First-principles data

Calculations on Li_{Cd} in ordered Cd0.5Zn0.5Se (space group No. 160) (growth conditions giving the lowest defect formation energy) with r2SCAN+rVV10 with HSE06 band edges yield a formation energy with Fermi level in mid gap of 0.10 eV.